First-principles data

Crystal; Space group; Case; Theory; Remark; Result
ordered Mg0.5Zn0.5Se2; P21/c; -; HSE; -; theoretical E_gap 1.9 eV
NaSb; P21/c; positive charge carriers (holes); r²SCAN with spin–orbit coupling; The undoped crystal's own electrons and holes change the coefficient by 10 μV/K or more up to 10¹⁸ per cm³ at 600 K and up to 10¹⁹ at 900 K, and the second set's often at heavier doping and lower temperature too. Those values, of which some even have their sign reversed, hang on the gap, and on giving electrons and holes the same relaxation time. r2SCAN usually makes a gap too narrow. HSE06 gives these bands a gap of 0.89 eV; "thermopower S with 1e+18 carriers/cm³ at 900 K -77 μV K⁻¹; thermopower S with 1e+19 carriers/cm³ at 900 K 383 μV K⁻¹; thermopower S with 1e+20 carriers/cm³ at 900 K 320 μV K⁻¹; thermopower S with 1e+21 carriers/cm³ at 900 K 132 μV K⁻¹"
Y2Ni4SbAs3; P-4m2; -; r²SCAN; -; "interband imaginary permittivity ε″ at 3 eV 11; interband imaginary permittivity ε″ at 5 eV 7.7"
Mo5NiRh6; Immm; -; r²SCAN; -; "ratio of absorption cross-section to particle volume for a small sphere suspended in water at wavelengths of 400 to 700 nm 7.0 μm²/μm³; ratio of absorption cross-section to particle volume for a small sphere suspended in water at wavelengths of 700 to 1350 nm 2.2 μm²/μm³"
RbTl2CeI8; P-1; -; r²SCAN+rVV10; -; formation energy -1.1 eV per atom
Mg2Al3TiS8; R-3m; -; r²SCAN; -; θCW -10 K
SrBi3; Pm-3m; -; r²SCAN+rVV10; -; bulk modulus B0 48 GPa
CaMgGa4Te8; P-4; -; r²SCAN; -; "G 10 GPa; Young's modulus 27 GPa"
Au2Si; Fm-3m; -; AM05; -; average volume per atom 17 Å^3/atom
PtCu2Zn; Pmmn; -; r²SCAN; -; "spectral width of the indefinite-permittivity range 0.00 eV; avg. Im ε_inter for λ from 800 to 2500 nm 34"
columbite cobalt niobate; -; -; PBE0; -; site-resolved spin magnetic moment of Co 2.63 μB
iridium(III) iodide (IrI3); R-3; -; r²SCAN+rVV10; -; conduction-band effective mass 2.00 m_0